formula & space group & functional & result \\
\hline
CrSb2F & I4/mmm & DFT-r2SCAN & mean atoms-in-molecules (AIM) basin volume for Cr 13.3 Å³; mean atoms-in-molecules (AIM) basin volume for Sb 23.9 Å³; mean atoms-in-molecules (AIM) basin volume for F 11.9 Å³ \\
BaPtCm$_2$O$_5$ & No. 127 & DFT-r2SCAN & mean atoms-in-molecules (AIM) basin volume for Ba 22.7 Å³; mean atoms-in-molecules (AIM) basin volume for Pt 18.4 Å³; average Bader volume of Cm 16.0 Å³; mean atoms-in-molecules (AIM) basin volume for O 12.2 Å³ \\
TbNiAl & P-62m & DFT-r2SCAN & mean atoms-in-molecules (AIM) basin volume for Tb 17.2 Å³; mean atoms-in-molecules (AIM) basin volume for Ni 22.7 Å³; mean atoms-in-molecules (AIM) basin volume for Al 14.1 Å³ \\
Ti$_2$SrF$_{10}$ & No. 15 & DFT-r2SCAN & mean atoms-in-molecules (AIM) basin volume for Sr 16.8 Å³; mean atoms-in-molecules (AIM) basin volume for Ti 6.5 Å³; mean atoms-in-molecules (AIM) basin volume for F 13.7 Å³ \\